compound	space group	case	functional	lowest q = 0 optical phonon frequency ν_opt (minus sign if imaginary) [cm⁻¹]
HfTeH2	R3m	-	PET-OMAD-S (machine-learned potential)	148.1
D019 MoRh3	#194	-	HSE06	112.5
CaAuLi	#44	at 6 gigapascals	HSE06	59.65
Mg2PdPtH8	C2/m	-	PET-MAD-S 1.6 (machine-learned potential)	68.21